{"compound": "Hf2MoIr", "space_group": "P4/mmm", "method": "r²SCAN", "resistivity × MFP, worst axis [×10⁻¹⁶ Ω m²]": 13.2}
{"compound": "Ag9Zn2Al", "space_group": "P4/mmm", "method": "r²SCAN", "resistivity × MFP, worst axis [×10⁻¹⁶ Ω m²]": 10.8}
{"compound": "Y6Si2TeSe3", "space_group": "C2/m, No. 12", "method": "r²SCAN+rVV10", "resistivity × MFP, worst axis [×10⁻¹⁶ Ω m²]": 35.9}
{"compound": "Ti2Te2S", "space_group": "P2_1/m, No. 11", "method": "r²SCAN", "resistivity × MFP, worst axis [×10⁻¹⁶ Ω m²]": 266, "spin polarization of the current [%]": -21}
{"compound": "Hf3ZrRu2", "space_group": "P4/mmm, No. 123", "method": "r²SCAN", "resistivity × MFP, worst axis [×10⁻¹⁶ Ω m²]": 20.3}
{"compound": "Hf6ZnAl2", "space_group": "P-62m, No. 189", "method": "r²SCAN", "resistivity × MFP, worst axis [×10⁻¹⁶ Ω m²]": 57.1}
{"compound": "La3NiAl3Si2", "space_group": "P-62m, No. 189", "method": "r²SCAN", "resistivity × MFP, worst axis [×10⁻¹⁶ Ω m²]": 34.2}
{"compound": "Ag9Au4Zn11", "space_group": "Cmmm, No. 65", "method": "r²SCAN", "resistivity × MFP, worst axis [×10⁻¹⁶ Ω m²]": 16.8}
{"compound": "CaMgInSn", "space_group": "Pmmm, No. 47", "method": "r²SCAN", "resistivity × MFP, worst axis [×10⁻¹⁶ Ω m²]": 15.1}
{"compound": "Nd3Ag4Sn4", "space_group": "Immm, No. 71", "method": "r²SCAN", "resistivity × MFP, worst axis [×10⁻¹⁶ Ω m²]": 68.1}
{"compound": "CaYAu2", "space_group": "Amm2", "method": "r²SCAN", "resistivity × MFP, worst axis [×10⁻¹⁶ Ω m²]": 27.6}
{"compound": "HfZrCu", "space_group": "P4/mmm", "method": "r²SCAN", "resistivity × MFP, worst axis [×10⁻¹⁶ Ω m²]": 31.7}
{"compound": "BaLa3Mn4O12", "space_group": "Pmm2, No. 25", "method": "r²SCAN+U", "resistivity × MFP, worst axis [×10⁻¹⁶ Ω m²]": 37.4, "spin polarization of the current [%]": 100}
{"compound": "V2CoIr2CuAl2", "space_group": "P-4m2, No. 115", "method": "r²SCAN", "resistivity × MFP, worst axis [×10⁻¹⁶ Ω m²]": 45.8, "spin polarization of the current [%]": 33}
{"compound": "Ti6IrPd", "space_group": "I4/mmm, No. 139", "method": "r²SCAN", "resistivity × MFP, worst axis [×10⁻¹⁶ Ω m²]": 20.8}
{"compound": "CaSc3Zr2N6", "space_group": "C2/m", "method": "r²SCAN", "resistivity × MFP, worst axis [×10⁻¹⁶ Ω m²]": 35.7}
{"compound": "NiAuSe4", "space_group": "P2/m, No. 10", "method": "r²SCAN", "resistivity × MFP, worst axis [×10⁻¹⁶ Ω m²]": 68.8, "spin polarization of the current [%]": 95}
{"compound": "FeCo4Ga", "space_group": "C2/m", "method": "r²SCAN", "resistivity × MFP, worst axis [×10⁻¹⁶ Ω m²]": 12.7, "spin polarization of the current [%]": 81}
{"compound": "Sc4Pt3In", "space_group": "P4/mmm, No. 123", "method": "r²SCAN", "resistivity × MFP, worst axis [×10⁻¹⁶ Ω m²]": 13.4}
{"compound": "Zr4PN2S", "space_group": "P-6m2", "method": "r²SCAN", "resistivity × MFP, worst axis [×10⁻¹⁶ Ω m²]": 24.3}
{"compound": "Nb4W3", "space_group": "Cm", "method": "r²SCAN", "resistivity × MFP, worst axis [×10⁻¹⁶ Ω m²]": 10.3}
{"compound": "Sr3Ir2Ga3", "space_group": "Cmcm", "method": "r²SCAN", "resistivity × MFP, worst axis [×10⁻¹⁶ Ω m²]": 74.6}
{"compound": "SrLaCu10", "space_group": "Pmmm", "method": "r²SCAN", "resistivity × MFP, worst axis [×10⁻¹⁶ Ω m²]": 18.7}
{"compound": "TiP-type zirconium monoarsenide", "method": "r²SCAN", "resistivity × MFP, worst axis [×10⁻¹⁶ Ω m²]": 38.5}